Calculated properties

Task: estimate the DFT (r2SCAN) result for Ni3In2Al2 (I4/mmm).
Answer: volume of the conventional unit cell 204.3 Å³ and number of formula units Z 2

Task: estimate the DFT (PBE) result for AlIn2Ga3Sb6 (C222).
Answer: volume of the conventional unit cell (24 atoms) 622.8 Å³

Q: What does DFT (r2SCAN) give for PtAu$_4$ (I4/m)?
A: The unit cell volume is 170.0 Å³ and the number of atoms in the cell is 10.

Task: estimate the DFT (r2SCAN) result for CaIn2 (P63/mmc).
Answer: volume of the unit cell 162.1 Å³, number of formula units Z 2 and volume per atom 27.02 Å³